- TaV2S6 (space group R-3): HSEsol (remark: another spin order may be lower) magnetic moment per formula unit 3.00 μB
- C15 TaCo2 (space group Fd-3m): WC total magnetic moment 0.68 μB per formula unit
- strontium zirconium selenide (space group Pnma): r2SCAN+rVV10 net magnetic moment 0.00 μB per formula unit
- LiAgI2 (space group I-42d): r2SCAN magnetic moment 0.00 μB/formula unit
- CaBiO2Cl (space group P21/m): r2SCAN magnetic moment 0.00 μB/formula unit
- Y2ZrGeSe6 (space group C2/m): r2SCAN+rVV10 net moment 0.00 μB/formula unit
- ZnInAsSe (space group R3m): r2SCAN+rVV10 net moment m per formula unit 0.00 Bohr magnetons
- Ag2ZnPtS4 (space group P21/c): r2SCAN+rVV10 total magnetic moment per formula unit 0.00 μB
- RbGaF4 (space group Pmmn): r2SCAN magnetic moment 0.00 μB per formula unit
- Cs2LiCr3F12 (space group R-3m): PBE+U magnetic moment 9.0 μB per formula unit
- Y6OsO12 (space group R-3): optPBE-vdW (remark: other calculations of this phase find no net moment) net moment m per formula unit 2.00 Bohr magnetons
- IrPtCo6Si4 (space group Pm): r2SCAN (remark: another spin order may be lower) net magnetic moment 4.68 μB per formula unit
- manganese monoxide (space group Pmc21): PBEsol total spin moment 0.00 μB per formula unit
- trilithium niobate (space group Pnma): HSE06 magnetic moment 0.00 μB/formula unit
- Ba2SrFeSe6 (space group I4/m): PBEsol (remark: another spin order may be lower) total magnetic moment 3.88 μB per formula unit
- Cs2NiAs2 (space group Cmcm): r2SCANh magnetic moment 0.00 μB per formula unit
- Tl2Ca(CN2)2 (space group P-3m1): r2SCAN+rVV10 net magnetic moment 0.00 μB/formula unit
- La6FeIn2 (space group P-62m): r2SCAN total magnetic moment per formula unit 0.00 μB
- Lu2FeC4 (space group Ibam): r2SCAN+rVV10 total magnetic moment 0.00 μB/formula unit
- RhTaO4 (space group P-421m): r2SCAN net moment m per formula unit 0.00 Bohr magnetons
- Co24Al5 (space group I-43m): r2SCAN net moment 41.16 μB/formula unit
- TiSnSb (space group Fddd): r2SCAN total magnetic moment 0.00 μB per formula unit
- FeCoGe4 (space group I422): r2SCAN total spin moment 2.59 μB/formula unit
- RbFe2Br7 (space group C2): r2SCAN+rVV10 total magnetic moment 0.00 μB/formula unit
- Fe2Ni9Sn (space group P4/mmm): LDA magnetic moment 9.78 μB per formula unit
- Pt2PdCo3 (space group P3m1): LDA (remark: another spin order may be lower) total spin moment 6.21 μB per formula unit
- KCuHfSe3 (space group Cmcm): HSE06 magnetic moment 0.00 μB per formula unit
- BaAg2Te2 (space group Pnma): r2SCAN+rVV10 magnetic moment 0.00 μB per formula unit
- HSQ (space group R-3): r2SCAN+D4 total moment μ_tot 0.00 μB per formula unit
- Sc4HfCo5 (space group P4/mmm): r2SCAN magnetic moment 1.73 μB per formula unit
- Mo3NiPt2 (space group Pmma): r2SCAN (remark: the magnetic order is undecided) total magnetic moment 0.25 μB per formula unit
- Ni3O2 (space group Cmcm): PBEsol (remark: another spin order may be lower) magnetic moment per formula unit 2.20 μB